Simulation summary

amorphous Sb40Se38S22 by r²SCAN+rVV10 (remark: a learned potential made the glass) → harmonic heat capacity (100 K) 0.208 J/(g K), harmonic heat capacity (150 K) 0.245 J/(g K), harmonic heat capacity (200 K) 0.262 J/(g K), harmonic heat capacity (250 K) 0.272 J/(g K), harmonic heat capacity (300 K) 0.277 J/(g K), harmonic heat capacity (400 K) 0.283 J/(g K)
K4GaBr5 in I4, +1% biaxial strain in the (001) plane by WC → energy relative to the unstrained cell 0.880 meV/atom, mean in-plane stress, positive in tension 0.387 GPa
Y2Ir4AlGe3 in P-4m2 by r2SCAN → electrons per atom (filled shells, Ge 4s) 1.3, band centre from the Fermi level (filled shells, Ge 4s) -9.83 eV, electrons per atom (filled shells, Ge 4p) 2.9, band centre from the Fermi level (filled shells, Ge 4p) -4.29 eV
AlAm3O6 in Cmc21 by r2SCAN → magnetisation 1.46 T
a-Ta0.87La0.07Hf0.06O2.4 by r²SCAN with HSE06's shift (remark: a learned potential made the glass) → calculated Tauc gap 4.700 eV, refractive index at 633 nm 2.113
WTe3O12 in P2 by r2SCAN → electron mass (along b) 0.53 m_e, electron mass (at 3° from the normal to the ab plane) 0.55 m_e, electron mass (at 3° from a) 0.85 m_e
orthorhombic Ag2SO4 in Fddd by r2SCAN → hole mass (along a) 1.7 m_e, hole mass (along c) 2.0 m_e, hole mass (along b) 3.0 m_e
ordered Cs0.25Na0.75NO3 in R32 by r2SCAN → electrons per atom (filled shells, Cs 5p) 6.0, band centre from the valence band top (filled shells, Cs 5p) -6.29 eV, electrons per atom (filled shells, N 2p) 1.8, band centre from the valence band top (filled shells, N 2p) -8.06 eV, electrons per atom (filled shells, O 2p) 4.5, band centre from the valence band top (filled shells, O 2p) -3.30 eV
LiSnSb in P4/nmm by r2SCAN → volume 24.3 Å³ per atom
ScTeS in Cmcm by r²SCAN+rVV10 → states at Fermi level with spin-orbit coupling 0.26 per eV per atom
LaY2TaO7(1 1 0) surface in Cmcm, terminated by half a plane of O over 3 O, from the bulk band edges by r2SCAN → surface electron affinity 2.97 eV
Mg3MnH7(11-20) surface in P63/mmc, terminated by half a plane of H over Mg3MnH3 by r2SCAN → calculated gap at face 1.70 eV
Cs2Cu(CO3)2 in Fdd2 by r²SCAN+U → electrons per atom (filled shells, O 2p) 4.9, band centre from the valence band top (filled shells, O 2p) -3.24 eV
Ba2CuUO6 in I4/mmm by HSE06 → electronic permittivity 4.41, refractive index 2.10, birefringence 0.093, reflectance below the gap 0.126, electronic polarisability 18.9 Å³ per formula unit
SrPt5 in P6/mmm by r2SCAN → mean on site force constant (Sr) 77 N/m, mean on site force constant (Pt) 183 N/m
SbO(PO4) in C2/c by PBEsol → bulk modulus 90 GPa
film of Ti8Se3(001) on Ga2AsP(100) [zincblende (110)] by r²SCAN+rVV10 (remark: this method failed a lab check: work of separation) → work of separation 2.05 J/m²
BaNb2O6 in C2221 by r2SCAN → highest polar longitudinal frequency 901 cm-1
BaCu3InS4 in Ama2 by r²SCAN+SOC (remark: The undoped crystal's own electrons and holes change the coefficient by 10 μV/K or more up to 10¹⁸ per cm³ at 900 K, and the second set's often at heavier doping and lower temperature too. Those values hang on the gap, and on giving electrons and holes the same relaxation time. r2SCAN usually makes a gap too narrow. HSE06 gives these bands a gap of 2.03 eV) → undoped Seebeck coefficient with scattering by density of states (600 K) -948 μV/K, undoped Seebeck coefficient with scattering by density of states (900 K) -627 μV/K
SrCaAuN in Cmcm by SevenNet-l3i5 (machine-learned potential) → lowest optical phonon at the zone centre (negative if imaginary) 38.33 cm⁻¹
AgCuZnSiTe4 in I-4 by r²SCAN and r²SCAN+rVV10 → electronic permittivity 10.7, ionic permittivity 1.93, refractive index 3.27, birefringence 0.090, reflectance below the gap 0.283, electronic polarisability 40.5 Å³ per formula unit
Cu2HfTeSeS in C2/m by r2SCAN → mean electron mass 0.59 electron masses
Pb2NbO2(SeO3)2Cl in P21, V_O, site 2a at 0.33 0.51 0.76, in the growth that favours it most by r²SCAN with HSE06 band edges (remark: further charges may be stable) → formation energy with Fermi level in mid gap 1.30 eV
LaPbO2Cl in I4mm by DD-r²SCANH → calculated band gap 4.93 eV
orthorhombic Sc2W3O12, neutral V_W by r2SCAN → change of the net moment by a vacancy 2 μB
BaLa2ZnS5 in I4/mcm, S vacancy, site 4c at 0 0 0 by HSE06 (remark: further charges may be stable) → transition level above valence band (+2/+1) 2.20 eV, transition level below conduction band (+2/+1) 0.13 eV
P6222 NbGe2(10-10) on I-42d CdSnAs2(110) by r²SCAN+rVV10 (remark: this method failed a lab check: work of separation) → work of separation 1.57 J/m²
C20H14F4O4 in P-1 by r²SCAN+rVV10 → elastic constant (C24) -29.8 GPa, elastic constant (C25) 0.0 GPa, elastic constant (C26) -0.8 GPa, elastic constant (C34) -7.8 GPa, elastic constant (C35) -3.5 GPa, elastic constant (C36) 0.0 GPa
Cu2CdSnTe4 in I-42m by r²SCAN+rVV10 → field gradient Vzz (Sn) -1.04 ×10²¹ V/m², field gradient's asymmetry (Sn) 0.00, field gradient Vzz (Te) 37.8 ×10²¹ V/m², field gradient's asymmetry (Te) 0.34
GaAl3N4 in Pmn21, Mg on Ga's site by r²SCAN with HSE06 band edges (remark: further charges may be stable) → zero phonon line (electron capture at charge 0) 4.05 eV, relaxation energy (electron capture at charge 0) 0.62 eV, mean phonon energy (electron capture at charge 0) 74 meV, lower bound on the Huang Rhys factor (electron capture at charge 0) 8.3, classical barrier to nonradiative capture (electron capture at charge 0) 4.78 eV, emission peak if radiative (electron capture at charge 0) 3.43 eV
CaAl4Si2O11 in Cc by r²SCAN shifted to the HSE06 gap → refractive index at 589 nm (at 3° from c) 1.74, refractive index at 589 nm (nearly perpendicular to the bc plane) 1.76, refractive index at 589 nm (along b) 1.76
sinoite (Si2N2O), N_O-F_O associate by HSE06 (remark: F_O–N_O(-2) has rearranged away from the named sites) → binding energy (positive if they attract) (Fermi level at the conduction band's bottom) -0.41 eV